* FeCo3Ge (space group Cmcm), at 6 GPa: DFT (LDA) density of states within about 0.2 eV of the Fermi level 1.117 states/eV per atom, spin polarisation near the Fermi level -56.32 %, largest spin moment on one atom 2.580 μB
* Zr2PtAl3 (space group P3m1), on the lattice of Ti2PtAl3: DFT-PBEsol density of states within about 0.2 eV of the Fermi level 0.766 states/eV per atom